With r2SCAN, we obtain for Zr3CN2 (Immm) a wavelength (dip in reflectance) of 460 nm and a reflectance (dip in reflectance) of 13 %. Calculations on InZn₂Mg₃ (Cmmm, orthorhombic) with r2SCAN yield a wavelength (dip in reflectance) of 560 nm and a reflectance (dip in reflectance) of 70 %. Calculations on Pd₂Rh₃ (R3̄m, rhombohedral) with r2SCAN yield a wavelength (dip in reflectance) of 430 nm and a reflectance (dip in reflectance) of 74 %. With r2SCAN, we obtain for AlB2-type YB2 (P6/mmm) a wavelength (dip in reflectance) of 430 nm and a reflectance (dip in reflectance) of 29 %. With r2SCAN, we obtain for ZnCu₃Y₄ (Pmmm, orthorhombic) a wavelength (dip in reflectance) of 410 nm and a reflectance (dip in reflectance) of 33 %. With r2SCAN, we obtain for La5Mg (P4/mmm) a wavelength (dip in reflectance) of 530 nm and a reflectance (dip in reflectance) of 62 %. With r2SCAN, we obtain for Sc8AsTe4Se3 (R-3m) a wavelength (dip in reflectance) of 490 nm and a reflectance (dip in reflectance) of 22 %. Calculations on Ti2SeS3 (R-3m) with r²SCAN+rVV10 yield a wavelength (dip in reflectance) of 440 nm and a reflectance (dip in reflectance) of 21 %. Calculations on GaZn₆Mg (Pmm2, orthorhombic) with r2SCAN yield a wavelength (dip in reflectance) of 570 nm and a reflectance (dip in reflectance) of 78 %. With r2SCAN, we obtain for Zn₂NbZr₃ (P4/mmm, tetragonal) a wavelength (dip in reflectance) of 560 nm and a reflectance (dip in reflectance) of 50 %. Calculations on RhIrO4 (I41md) with r2SCAN yield a wavelength (dip in reflectance) of 580 nm and a reflectance (dip in reflectance) of 22 %. Calculations on InSc₂P (R3̄m, rhombohedral) with r2SCAN yield a wavelength (dip in reflectance) of 740 nm and a reflectance (dip in reflectance) of 44 %.